DFT results

Ca2Fe2OS2F2 (space group I4/mmm, tetragonal) was studied in r²SCAN, where its volume of the unit cell (Z = 2) equals 267.1 Å³ and its volume per atom equals 14.84 Å³.

Within r2SCAN+SOC, ZrPt2Sn (space group P4_2/mmc, tetragonal) is found to have a volume of the unit cell (Z = 4) of 301.0 Å³ and a volume per atom of 18.81 Å³.

Co2VSi2 (space group I4/mmm, tetragonal) was studied in HSE06, where its volume of the unit cell (Z = 2) equals 119.1 Å³.

Within r²SCAN, Ti2Os3Si (space group Immm, orthorhombic) is found to have a volume of the unit cell (48 atoms) of 666.7 Å³.

NaPuCO5 (space group P63/mmc) was studied in PBEsol, where its volume of the unit cell equals 202.7 Å³ and its number of formula units Z equals 2.

Within PBEsol, BaPdGa (space group P-6m2, hexagonal) is found to have a volume of the unit cell of 77.96 Å³ and a number of formula units Z of 1.

LiAgB2Si2 (space group P-3m1, trigonal) was studied in MACE-MPA-0 (machine-learned potential), where its volume of the unit cell equals 80.34 Å³ and its number of atoms in the cell equals 6.

Within RPBE, Tl2TeBr6 (space group P4/mnc, tetragonal) (remark: it relaxed far from the starting structure) is found to have a volume of the unit cell of 785.5 Å³ and a number of formula units Z of 2.